Calculated properties

Formula	Space group	Case	Method	Remark	Result	experiment
MoAl5	P6_322	-	DFT-r2SCAN	-	bulk modulus B0 133 GPa	-
Cs4UO5	I4	-	DFT-PBEsol	-	crystal density 5.99 g/cm^3	-
C15 Au2Na	-	-	PET-OMAD-S (machine-learned potential)	-	polycrystalline longitudinal sound velocity 3.237 km/s; polycrystalline transverse sound velocity 1.593 km/s; θD from the mean sound velocity 197.0 K	-
SrCaCu2Sb2	P-3m1	-	PET-MAD-S 1.6 (machine-learned potential)	-	cell volume per atom 25 Å³/atom	-
Zn3CdSe4	Cm	-	PET-OMAD-S (machine-learned potential)	-	arithmetic mean of the Voigt and Reuss shear moduli 22.88 GPa; Young's modulus (Voigt–Reuss–Hill average) 60.71 GPa; maximum zone-centre vibrational frequency of the computational cell 214.2 cm⁻¹; mixing enthalpy with respect to P63mc CdSe and P63mc ZnSe 14.84 meV/atom; polycrystalline Poisson's ratio ν (Hill average) 0.327; polycrystalline longitudinal sound velocity 4.039 km/s	-
Ta3Ru2Ga	P4/mmm	-	MACE-MPA-0 (machine-learned potential)	-	C44 69.40 GPa; polycrystalline Poisson's ratio ν (Hill average) 0.340; polycrystalline longitudinal sound velocity 4.639 km/s; polycrystalline transverse sound velocity 2.283 km/s; θD from the mean sound velocity 300.5 K	-
RaBaSiS4	Pnma	-	r2SCAN+rVV10	-	cell volume per atom 27 Å³/atom	-
In2TeSe	R3m	free-standing 2D crystal, 2 layers thick	PET-MAD-S 1.6+D3(BJ) (machine-learned potential)	-	cleaving energy 0.3 J m-2	-
BaLa2CoO5	I4/mcm	-	DFT-r2SCAN	-	cell volume per atom 15 Å³/atom	-
TiCd	P4/nmm	ε_biax = +3% in the (001) plane	rev-vdW-DF2	-	electronic DOS in a window of about ±0.2 eV centered on the Fermi energy 0.804 states/eV per atom; Fermi velocity averaged over the Fermi surface 2.973 10⁵ m/s; mean in-plane normal stress in the tension-positive convention 3.190 GPa	-
RbCr(SO4)2	C2/m	-	DFT-r2SCAN	-	formation enthalpy -1.8 eV atom⁻¹	-
CsIn2I6	F222	-	DFT-PBE	-	computed direct band gap 2.45 eV	-
Cs2Te	Fm-3m	-	DFT-PBE	-	crystal density 3.58 g/cm^3; energy above the lowest-energy combination of other phases -162 meV/atom; cohesive energy (E_coh) 2.32 eV atom⁻¹	Cs2Te (Pnma): density = 4.3 g/cm³ (pycnometric)
Lu2O3 (lutetia)	Pnma	spin-restricted	DFT-HSE06	-	computed direct band gap 5.68 eV; crystal density 9.97 g/cm^3	Lu2O3 (Ia-3): band gap = 5.5 eV; Lu2O3 (cubic, Ia-3): density = 9.41 g/cm³ (298 K)
KCuTe	P6_3/mmc	-	DFT-HSE06	-	computed energy gap 1.7 eV	-
V2TaNbC4	P4/mmm	-	DFT-r2SCAN	without LO-TO splitting	maximum zone-center phonon frequency (no LO-TO splitting) 750 cm⁻¹	-
KCr3V2S8	C2/m	-	DFT-r2SCAN	-	crystal density 3.54 g/cm^3; energy above the lowest-energy combination of other phases 7 meV/atom; cohesive energy (E_coh) 4.36 eV atom⁻¹; DOS at EF 0.07 per eV per atom	-
SrMnPF	P4/nmm	-	DFT-r2SCAN	-	maximum on-site magnetic moment 3.74 μ_B; saturation magnetization 0.00 T; energy of the lowest non-ferromagnetic order relative to the ferromagnetic state -559 meV per magnetic atom	-
Zn2MoO4F2	C2	-	r2SCAN+rVV10	without LO-TO splitting	maximum zone-center phonon frequency (no LO-TO splitting) 876 cm⁻¹	-
ZrTiGe2Si2	C2	-	rSCAN	-	electronic DOS in a window of about ±0.2 eV centered on the Fermi energy 0.337 states/eV per atom	-
LiIrAl2	Fm-3m	neutral Ir vacancy, 32-atom cell, from the pure elements	DFT-PBEsol	-	energy of formation 3.2 eV	-
RbNiO2	C2/m	-	DFT-HSE06	-	computed energy gap 3.0 eV	-
4-fold vacancy next to a single Y atom in polar HfO2 (Δμ(O) = −4.5 eV)	-	-	r2SCAN (Freysoldt)	-	thermal ionization energy of the first trapped electron 2.10 eV; optical ionization energy of the first trapped electron 3.21 eV; U_eff 0.461 eV; binding energy Eb 0.695 eV	-
Ti3Co3SiB2	P-62m	-	DFT-r2SCAN	-	crystal density 6.21 g/cm^3; energy above the lowest-energy combination of other phases 104 meV/atom; cohesive energy (E_coh) 5.69 eV atom⁻¹; DOS at EF 0.52 per eV per atom	-